Simulation summary

r2SCAN+U predicts that Li3Fe2PdF12 (space group Cmm2) has a mass density of 3.88 g/cm³ and a formation energy ΔEcp relative to the most competing phases of 16 meV per atom. PET-MAD, by classical dynamics at 300 K predicts that cubic La₃MgO (space group Pm-3m) (temperature: 1200) has a linear CTE at 300 K (MD, universal potential) of 13.4 10⁻⁶/K. r2SCAN+rVV10 gives rhombohedral O₃Sb₂Sr₃Te₃ (space group R3m) a magnetization M of 0.00 μ_B/atom. PET-OMat-S (machine-learned potential) gives cubic NbTa (space group Pm-3m) a K0 of 177 GPa.